Computed values

compound, space group, case, theory, remark, result, expt.
Sc6SiSe5, C2/m, -, DFT (r2SCAN), -, volume 21 Å³ per atom, -
RhNiLa2Ge4, Amm2, -, DFT (r2SCAN), -, plasma frequency 4.22 eV; rms Fermi velocity 5.36 ×10⁵ m/s; resistivity times mean free path 15.6 ×10⁻¹⁶ Ω m²; lowest plasma frequency 2.72 eV; highest plasma frequency 4.89 eV; resistivity times mean free path along best axis 11.2 ×10⁻¹⁶ Ω m², -
CsNa2BSe3, Pmmn, -, r2SCAN+rVV10, -, "electrons per atom (filled shells, Cs 5p) 6.0; band centre from the valence band top (filled shells, Cs 5p) -8.45 eV; electrons per atom (filled shells, B 2p) 2.3; electrons per atom (filled shells, Se 4p) 4.8; band centre from the valence band top (filled shells, Se 4p) -2.01 eV", -
AlPt4Cd3, I4/mmm, -, DFT (r2SCAN), -, energy of formation -0.5 eV per atom, -
RhSbO4, Imma, -, DFT (r2SCAN), -, volume 14 Å³ per atom, -
AgCuAu6Sc4, I4mm, -, hybrid DFT (HSE06), -, volume 18 Å³ per atom, -
potassium hexachloromolybdate(III), P21/c, -, r2SCAN+U+rVV10, -, largest spin moment within a sphere 2.17 μB; mean spin splitting in the top 1 eV of filled states 0.011 eV; mean spin splitting in the bottom 1 eV of empty states 0.009 eV; best other order less best altermagnet 0.3 meV per magnetic atom, -
SnGa4Sb2Te, I-42m, -, hybrid DFT (HSE06), -, volume 29 Å³ per atom, -
"amorphous HfAlOxNy (Hf:Al = 58:42, O:N = 65:35)", -, -, r2SCAN+rVV10, a learned potential made the glass; this method failed its lab check; its conductivities tend to be low, Allen-Feldman thermal conductivity (100 K) 0.355 W/(m K); Allen-Feldman thermal conductivity (150 K) 0.510 W/(m K); Allen-Feldman thermal conductivity (200 K) 0.637 W/(m K); Allen-Feldman thermal conductivity (250 K) 0.734 W/(m K); Allen-Feldman thermal conductivity (400 K) 0.902 W/(m K); Allen-Feldman thermal conductivity (500 K) 0.957 W/(m K), -
GaNbP2O12S, Cc, -, hybrid DFT (HSE06), -, calculated band gap 4.4 eV, -
Cd2Zn2TeS3, C2, -, r2SCAN+rVV10, -, bulk modulus 64 GPa, -
C10H14CuO4, P21/c, -, r2SCAN+rVV10, -, mean electron mass 47.00 electron masses, -
PtP2S6, C2, H interstitial (H_i), r2SCAN+rVV10 with HSE06 band edges, -, transition level above valence band (+1/0) 1.42 eV; transition level below conduction band (+1/0) 0.49 eV; transition level above valence band (0/-1) 1.67 eV; transition level below conduction band (0/-1) 0.24 eV, -
ZnGeO3, Pnma, holes, r2SCAN + spin-orbit coupling, -, Seebeck coefficient at 300 K (doping 1e+18 per cm³) 722 μV/K; Seebeck coefficient at 300 K (doping 1e+19 per cm³) 524 μV/K; Seebeck coefficient at 300 K (doping 1e+20 per cm³) 330 μV/K; Seebeck coefficient at 300 K (doping 1e+21 per cm³) 155 μV/K, -
CrGe4, Im-3m, -, GAM, -, density of states within about 0.2 eV of the Fermi level 0.640 states/eV per atom; spin polarisation near the Fermi level 34.12 %; largest spin moment on one atom 2.292 μB, -
SnBe2SiAs4, I-4, holes, r2SCAN + spin-orbit coupling, "The undoped crystal's own electrons and holes change the coefficient by 10 μV/K or more up to 10¹⁸ per cm³ at 900 K, and the second set's often at heavier doping and lower temperature too. Those values hang on the gap, and on giving electrons and holes the same relaxation time. r2SCAN usually makes a gap too narrow. HSE06 gives these bands a gap of 1.20 eV", highest power factor over relaxation time (300 K) 7.3 ×10¹⁰ W/(m K² s); highest power factor over relaxation time (600 K) 28 ×10¹⁰ W/(m K² s); highest power factor over relaxation time (900 K) 57 ×10¹⁰ W/(m K² s), -
Cd3MgSe4, P-43m, "F replacing Se (F_Se), optimal growth conditions for forming the defect", r2SCAN+rVV10 with HSE06 band edges, further charges may be stable, formation energy with Fermi level in mid gap 1.55 eV, -
C10H14B2CdCl4N2O4, P-1, -, r2SCAN+rVV10, -, "electrons per atom (filled shells, Cl 3p) 5.7; band centre from the valence band top (filled shells, Cl 3p) -0.96 eV", -
Ga3Zn2Ag6, R-3m, -, DFT (r2SCAN), -, nearest neighbours (Ag–Zn) 2.74 Å; nearest neighbours (Ag–Ga) 2.83 Å, -
InK5O4, P2/m, -, DFT (PBEsol), -, lowest optical phonon at the zone centre (negative if imaginary) -79.57 cm⁻¹, -
rock-salt SrO, Fm-3m, "(210) surface, ending in half a plane of SrO over SrO, from the bulk band edges", DFT (r2SCAN), -, surface ionization energy 3.9 eV, -
Ta4Au, Fmmm, -1% biaxial strain in the (010) plane, r2SCAN+SOC, -, calculated band gap 0.0 eV, -
Nb6PdGa, Pm-3, -, revTPSS, -, volume 17 Å³ per atom, -
titanium pyroarsenate, C2/c, native As interstitial (As_i), r2SCAN with HSE06 band edges, further charges may be stable, emission width at 300 K (hole capture at charge +1) 0.73 eV, -
brookite titanium dioxide (001) surface, -, "outermost layer O, subsurface O and Ti, from the bulk band edges", DFT (r2SCAN), -, surface electron affinity 4.8 eV, TiO2 (phase not stated): surface electron affinity = 4.1 eV
SrCa3Cu4, P3m1, "Ta substituting for Ca (site 3 of 3), 1 in 12", DFT (r2SCAN), -, density of states within about 0.4 eV of the Fermi level 0.656 states/eV per atom, -
Sn3CaS4, Cmmm, -, DFT (r2SCAN), "metallic, and in good metals electrons carry most of the heat", bulk over shear modulus 1.83; longitudinal sound speed 4.80 km/s; transverse sound speed 2.70 km/s; mean sound speed 3.00 km/s; Debye temperature 308 K; minimum lattice thermal conductivity 0.67 W/(m K), -
PaTlCs2S4, P2/m, -, r2SCAN+rVV10, -, hole mass (at 8° from a) 0.46 m_e; hole mass (along b) 0.81 m_e; hole mass (at 8° from the normal to the ab plane) 3.8 m_e, -
Sn5AlYCa2Sr3O18 (011) surface, P21/m, -, DFT (r2SCAN), -, surface energy 0.9 J/m², -
disilicon dinitride oxide, -, "interstitial Cl (Cl_i) diffusion, orthorhombic, +1 charge state", CCSD(T) embedded in RPA+, this method missed its lab check, migration barrier (along [0 0 1]) 0.85 eV, -
MgSrB2O5, P21/c, "Mg on the Sr site (Mg_Sr), optimal growth conditions for forming the defect", r2SCAN with HSE06 band edges, -, formation energy with Fermi level at valence band top (charge 0) 1.54 eV; formation energy with Fermi level at valence band top (charge -1) 7.68 eV; formation energy with Fermi level at valence band top (charge -2) 13.10 eV, -
MnSc3C3, Cmcm, -, DFT (r2SCAN), -, density 4.07 g/cm³, -